{"compound": "R-3m PtCoO2(0001) on Fm-3m TaC(100), fit 2", "method": "r2SCAN+rVV10", "separation work [J/m²]": 4.59, "shortest nearest-neighbour distance across the interface [Å]": 2.14, "work function difference (film minus the substrate) [eV]": 1.78}
{"compound": "P-3m1 ZrS2(0001) on R-3 Y6WO12(11-20)", "method": "r2SCAN+rVV10", "separation work [J/m²]": 0.691, "shortest nearest-neighbour distance across the interface [Å]": 1.92, "interface dipole potential step ΔV [eV]": 1.56}
{"compound": "cubic GaSb (110)/tetragonal Ba2ZrO4 (001) stack", "method": "r2SCAN+rVV10", "separation work [J/m²]": 0.501, "shortest nearest-neighbour distance across the interface [Å]": 1.88, "interface dipole potential step ΔV [eV]": 3.03}
{"compound": "hexagonal Cr2AlC (10-10)/cubic NaBr (100) stack", "method": "r2SCAN+rVV10", "remark": "this method failed a lab check: work of separation", "separation work [J/m²]": 0.29}
{"compound": "CuZn (110)/anatase-structured TiO2 (101)", "method": "r2SCAN+rVV10", "remark": "this method failed a lab check: a work of adhesion's change between two substrates", "ideal work of separation (W_sep) [J/m²]": 0.76, "interfacial work of adhesion (bounded above by 2γ of the metal) [J/m²]": 0.76, "Young's contact angle [degrees]": 122}
{"compound": "Pm-3m TiIr3(100) on Fm-3m TiN(100)", "method": "r2SCAN+rVV10", "separation work [J/m²]": 2.86, "shortest nearest-neighbour distance across the interface [Å]": 2.25, "work function difference (film minus the substrate) [eV]": 2.32}
{"compound": "hexagonal AlB2 (0001)/hexagonal Os (10-11) stack", "method": "r2SCAN+rVV10", "separation work [J/m²]": 5.68, "shortest nearest-neighbour distance across the interface [Å]": 2.45, "work function difference (film minus the substrate) [eV]": -1.57}
{"compound": "monoclinic ZrTe3 (10-1)/hexagonal WC (10-11) stack, fit 4", "method": "r2SCAN+rVV10", "separation work [J/m²]": 2.21, "shortest nearest-neighbour distance across the interface [Å]": 2.33, "work function difference (film minus the substrate) [eV]": 0.441}
{"compound": "orthorhombic NiB (010)/rhombohedral Sb2TeSe2 (0001) stack", "method": "r2SCAN+rVV10", "remark": "this method failed a lab check: work of separation", "separation work [J/m²]": 0.69}
{"compound": "monoclinic XeF4 (100)/hexagonal BN (0001) stack", "method": "r2SCAN+rVV10", "separation work [J/m²]": 0.198, "shortest nearest-neighbour distance across the interface [Å]": 2.81, "interface dipole potential step ΔV [eV]": 0.149}
{"compound": "hexagonal VP (10-10)/cubic Ti3AlC (110) stack", "method": "r2SCAN+rVV10", "separation work [J/m²]": 3.63, "shortest nearest-neighbour distance across the interface [Å]": 2.24, "work function difference (film minus the substrate) [eV]": 1.64}
{"compound": "tetragonal Ba2ZrO4 (001)/tetragonal Sr2TiO4 (001) stack", "method": "r2SCAN+rVV10", "separation work [J/m²]": 0.699, "shortest nearest-neighbour distance across the interface [Å]": 2.56, "interface dipole potential step ΔV [eV]": -0.162}